{"formula": "Ca3Au3Ga8", "sg": "C2/m", "xc": "r²SCAN", "energy above hull (E_hull) [meV per atom]": 44, "E_coh [eV atom⁻¹]": 3.34, "density of states at the Fermi level [per eV per atom]": 0.27, "Sommerfeld constant without mass enhancement [mJ/(mol K²)]": 8.8, "mass density [g/cm³]": 7.79, "E_form (SOC) [eV atom⁻¹]": -0.552}